Simulation summary

Formula; Space group; Method; Remark; Result
hexagonal Al₂Ir; #181; GGA-PBE; -; volume of the unit cell (9 atoms) 130.0 Å³
tetragonal BaBr₄La₂S; #140; HSE06+D3; -; "volume of the unit cell 882.2 Å³; number of formula units Z 4; volume per atom 27.57 Å³"
monoclinic AlCa₂FeO₆; #14; r²SCAN; -; "volume of the unit cell 201.0 Å³; number of formula units Z 2"
monoclinic SrAl₄O₇ (strontium dialuminate); #15; r2SCAN+rVV10; -; "volume of the unit cell (48 atoms) 623.5 Å³; volume per atom 12.99 Å³"
orthorhombic Ir₅Ta₃Ti₃W; #35; HSE; -; "volume of the unit cell 369.7 Å³; number of atoms in the cell 24"
tetragonal Li₂Na₂SSe; #99; r²SCAN; -; "volume of the unit cell 111.3 Å³; number of formula units Z 1"
trigonal SSe₇SnW₃; #156; GFN1-xTB (tight binding); doubtful: it relaxed to a cell whose proportions differ from the given one's by over 8%; volume of the unit cell (Z = 1) 225.2 Å³
tetragonal BaCuLiS₂; #119; r²SCAN; -; volume of the unit cell (Z = 2) 194.8 Å³
rock-salt lithium chloride; #225; optB88-vdW; -; "volume of the unit cell (8 atoms) 136.3 Å³; volume per atom 17.04 Å³"
AlGaO3; C2/c; GGA-PBEsol; -; "volume of the unit cell 393.9 Å³; number of atoms in the cell 40"
rhombohedral As₆Ga₇Sb; #160; GGA-PBEsol; -; "volume of the unit cell (hexagonal axes) 988.9 Å³; number of atoms in the cell 42"
rhombohedral CIn₂O; #166; r²SCAN; -; "volume of the unit cell (hexagonal axes) 356.1 Å³; number of atoms in the cell 24; volume per atom 14.84 Å³"